Calculated properties

TiVO4 (space group I41md) | r²SCAN+U | volume of the unit cell (Z = 4) 243.1 Å³
Zr2S5 (space group P21/m) | r²SCAN+rVV10 | volume of the unit cell (14 atoms) 288.3 Å³
Pt2CuAl (space group P4/mmm) | PET-MAD-S 1.6 (machine-learned potential) | volume of the unit cell 55.45 Å³ | number of formula units Z 1 | volume per atom 13.86 Å³
ilmenite-type ZnSiO3 (space group R-3) | HSE06 | volume of the unit cell (hexagonal axes) 269.2 Å³ | number of atoms in the cell 30